formula & symmetry & system & functional & remark & result \\
\hline
AlCu on amorphous SiO2 & - & - & DFT-r2SCAN & a learned potential made the glass & eWF 4.118 eV; vacuum WF of the gate electrode with the dielectric removed 4.355 eV; W_sep (unrelaxed) 0.535 J m⁻² \\
Sr2LuBiO6 & P21/c & - & DFT-r2SCAN & - & Bi 6p orbital occupancy per atom 1.1; normalized first moment of the occupied Bi 6p projected density of states about the VBM -3.80 eV; O 2p orbital occupancy per atom 5.1; normalized first moment of the occupied O 2p projected density of states about the VBM -1.59 eV \\
Rb2LiNpS4 & P2/m & - & r2SCAN+rVV10 & - & ΔE_hull 99 meV/atom; cohesive energy 4.07 eV per atom; density 4.39 g/cm³; ΔEf with SOC -1.517 eV per atom \\
Zr₃Ni₄Bi₂Sb₂ & I4̄2m & - & DFT-r2SCAN & - & wavenumber ν̃ of the most intense IR line 225 cm^-1; integrated molar absorption coefficient of the strongest IR band 1320 km/mol; total IR intensity 2656 km/mol; highest longitudinal-optic (LO) polar mode frequency 252 cm^-1 \\
Nb₂CS₂/ML SnO & - & - & r2SCAN+rVV10 & - & Wad (unrelaxed) 0.260 J m⁻²; interface distance d 3.45 Å; contact work function 5.82 eV; shift of the vacuum level caused by the 2D overlayer -0.592 eV \\
MnFeNi4 & C2/m & - & DFT-r2SCAN & - & modulus of elasticity in shear 77.9 GPa; Young's modulus E 205 GPa; Poisson's ratio 0.31; density 8.48 g/cm³; bulk modulus B 182 GPa; universal elastic anisotropy index 2.3 \\
YCuZn & C2/m & - & DFT-r2SCAN & - & yttrium electric field gradient (Vzz) 2.18 ×10²¹ V/m²; Y quadrupolar asymmetry parameter ηQ 0.04; copper electric field gradient (Vzz) 5.67 ×10²¹ V/m²; Cu quadrupolar asymmetry parameter ηQ 0.03; modulus of the copper nuclear quadrupole coupling e²Qq/h 30.2 MHz; frequency of the uppermost Cu NQR line 15.1 MHz \\
Cd5Se4S & P3m1 & - & r2SCAN+rVV10 and r2SCAN & - & stiffness matrix element C11 75.3 GPa; stiffness matrix element C12 48.4 GPa; stiffness matrix element C13 41.7 GPa; stiffness matrix element C33 85.6 GPa; stiffness matrix element C44 12.2 GPa; stiffness matrix element C14 -0.3 GPa \\
CuPdSbS₃ & P2₁2₁2₁ & Sb antisite on the Pd site & r2SCAN with HSE06 band edges & further charges may be stable & (-/+) transition level above the valence band 0.81 eV; (-/+) transition level below the conduction band 0.53 eV \\
Y₄SbAs₃ & Pm3̄m & - & PET-OMAD-S (machine-learned potential) & - & Hill-averaged shear modulus GH 41.78 GPa; Hill-averaged Young's modulus 103.4 GPa; Γ-point frequency of the computational cell's topmost phonon branch 217.6 cm^-1; mixing energy relative to YSb and YAs in the Fm3̄m structure 43.79 meV/atom; Poisson's ratio (Voigt–Reuss–Hill average) 0.237; longitudinal sound velocity vl (polycrystalline) 4.566 km/s \\
C4H8Cl3MnN & Cmc21 & - & DFT-HSE06 & - & electronic contribution to the dielectric constant 2.77; real part of the refractive index 1.66; double refraction 0.122; sub-bandgap reflectance 0.062; electronic polarizability 17.6 Å³ per formula unit \\
Mo₂RhCo & Pmmm & uniaxial [001] strain of +3.6% & PET-MAD-S 1.6 (machine-learned potential) & - & wavenumber of the lowest-lying optical phonon at the Brillouin zone centre (negative if imaginary) 120.1 cm^-1 \\
CrVTe₄ & C2/m & - & r2SCAN+rVV10 & - & ⟨q_Bader⟩(Cr) 0.93 e; ⟨q_Bader⟩(V) 1.14 e; ⟨q_Bader⟩(Te) -0.52 e \\
Hg₂ZnS₃ & Cmc2₁ & native S interstitial & DFT-HSE06 & further charges may be stable & (0/2+) transition level above the valence band 0.59 eV; (0/2+) transition level below the conduction band 0.67 eV \\
Sr₃IrZn & Pmmn & - & DFT-r2SCAN & - & free-carrier plasma frequency 3.16 eV; rms electron group velocity at EF 4.62 ×10⁵ m/s; ρλ 24.1 ×10⁻¹⁶ Ω m²; smallest principal plasma frequency 2.58 eV; maximum plasma frequency 3.85 eV; resistivity scaling figure of merit ρλ for the best axis 17.5 ×10⁻¹⁶ Ω m² \\
Heusler Ru2MnSi & Fm-3m & Ru 3d core level, reference: ruthenium, in space group 194 & DFT-r2SCAN & - & electron binding energy with the Fermi level taken as zero 279.67 eV; XPS chemical shift -0.33 eV; initial-state term of the binding energy shift ΔEB -0.50 eV; core-level shift due to final-state effects 0.16 eV \\
Rb2PdBr4Cl2 & I4/mmm & - & r2SCAN+rVV10 & - & shortest Pd–Cl bond length 2.34 Å; shortest Pd–Br bond length 2.48 Å; shortest Rb–Cl bond length 3.59 Å \\
SrCa2CdBr8 & P2/m & - & r2SCAN+rVV10 & - & strontium electric field gradient (Vzz) 2.22 ×10²¹ V/m²; Sr quadrupolar asymmetry parameter ηQ 0.84; modulus of the strontium nuclear quadrupole coupling e²Qq/h 16.4 MHz; frequency of the uppermost Sr NQR line 2.56 MHz; calcium electric field gradient (Vzz) -0.58 ×10²¹ V/m²; Ca quadrupolar asymmetry parameter ηQ 0.56 \\
EuNiGe₃ & I4mm & neutral missing Ni atom, 25-atom supercell, referenced to the pure elements & DFT-PBEsol & - & formation energy E_f 1.6 eV \\
Y₃CuTe₂ & C2/m & - & r2SCAN+rVV10 & - & mean Bader basin volume V_Bader of Y 17.3 Å³; mean Bader basin volume V_Bader of Cu 32.0 Å³; mean Bader basin volume V_Bader of Te 39.7 Å³ \\
Mg3CdTe4 & P-43m & at 300 K & r2SCAN+rVV10 & - & third-order force as a percentage of the second-order force for classical thermal displacements 23; percent 4-phonon contribution to τ⁻¹ of heat-carrying phonons 20; coherences' conductivity κC as a percentage of total lattice thermal conductivity 1 \\
Nb₃AlC₂ & P6₃/mmc & - & DFT-r2SCAN & - & electron-phonon interaction constant λel-ph 0.40; share of the total EPC constant due to the three lowest-frequency phonon branches 15 %; superconducting Tc 0.55 K; Tc^aniso 0.63 K; Tc^McMillan 0.68 K; critical temperature Tc estimated with the Allen–Dynes equation 0.70 K \\
Na2SnAs2Se6 & P-3 & - & r2SCAN+rVV10 & - & mn* parallel to the (001) plane 0.27 mₑ; electron effective mass along [001] 0.35 mₑ \\
Cu₂HgSiSe₂S₂ & Fmm2 & - & DFT-r2SCAN & - & stiffness matrix element C11 108 GPa; stiffness matrix element C12 37.3 GPa; stiffness matrix element C13 61.2 GPa; stiffness matrix element C22 134 GPa; stiffness matrix element C23 58.4 GPa; stiffness matrix element C33 90.3 GPa \\